We ran r2SCAN on ScZrRuFe (space group F-43m) (-0.75% biaxial strain in the (001) plane) and found that its wavenumber of the lowest-lying optical phonon at the Brillouin zone centre (negative if imaginary) is 190.5 cm-1.
When Na2YBiO4 (space group P2/m) is calculated with PBEsol, the wavenumber of the lowest-lying optical phonon at the Brillouin zone centre (negative if imaginary) is 69.55 cm-1, the direction-averaged optical dielectric constant is 4.534 and the mean long-wavelength refractive index is 2.129.
We ran PBEsol on CuZn2AlS4 (space group I-4) and found that its wavenumber of the lowest-lying optical phonon at the Brillouin zone centre (negative if imaginary) is 88.70 cm-1, its direction-averaged optical dielectric constant is 6.508 and its mean long-wavelength refractive index is 2.551.
We ran rVV10 on SnTe2 (tin ditelluride) (space group P2_1/c) and found that its wavenumber of the lowest-lying optical phonon at the Brillouin zone centre (negative if imaginary) is 22.93 cm-1.
We ran PBEsol on AgCl (silver(I) chloride) (space group P6_3mc) and found that its wavenumber of the lowest-lying optical phonon at the Brillouin zone centre (negative if imaginary) is 15.41 cm-1.
When Lu3H3I2ClBr3 (space group Cm) is calculated with rVV10, the wavenumber of the lowest-lying optical phonon at the Brillouin zone centre (negative if imaginary) is 77.04 cm-1.
When ordered MgSe0.125S0.125Te0.75 (space group Pm) ([010] axis strained uniaxially by +1%) is calculated with PBEsol, the wavenumber of the lowest-lying optical phonon at the Brillouin zone centre (negative if imaginary) is 39.08 cm-1.
When PuRh3 (space group Pm-3m) is calculated with PBEsol, the wavenumber of the lowest-lying optical phonon at the Brillouin zone centre (negative if imaginary) is 96.35 cm-1.
When ordered Cd0.2Hg0.6Zn0.2S (space group R3m) is calculated with BEEF-vdW, the wavenumber of the lowest-lying optical phonon at the Brillouin zone centre (negative if imaginary) is 16.79 cm-1.
We ran PET-OMat-S (machine-learned potential) on TaVIr2O8 (space group Immm) ((001) plane strained biaxially by +1%) and found that its wavenumber of the lowest-lying optical phonon at the Brillouin zone centre (negative if imaginary) is 103.6 cm-1.
We ran LDA on CaF2-type nickel disilicide (ε_biax = +2.25% in the (110) plane, all other strains zero) and found that its wavenumber of the lowest-lying optical phonon at the Brillouin zone centre (negative if imaginary) is 281.9 cm-1.
When TiIr5 (space group Cmmm) is calculated with r2SCAN, the wavenumber of the lowest-lying optical phonon at the Brillouin zone centre (negative if imaginary) is 107.7 cm-1.
When YAu (space group Cmcm) is calculated with r2SCAN, the wavenumber of the lowest-lying optical phonon at the Brillouin zone centre (negative if imaginary) is 70.26 cm-1.
We ran MACE-MPA-0+D3(BJ) (machine-learned potential) on CaZrO3 (calcium zirconium oxide) (space group R-3c) and found that its wavenumber of the lowest-lying optical phonon at the Brillouin zone centre (negative if imaginary) is -134.5 cm-1.
We ran PBEsol on Zr2Ta2MoC5 (space group Imm2) and found that its wavenumber of the lowest-lying optical phonon at the Brillouin zone centre (negative if imaginary) is 91.34 cm-1.
We ran MACE-MPA-0 (machine-learned potential) on Y4CNO2 (space group I4/mmm) and found that its wavenumber of the lowest-lying optical phonon at the Brillouin zone centre (negative if imaginary) is 161.4 cm-1.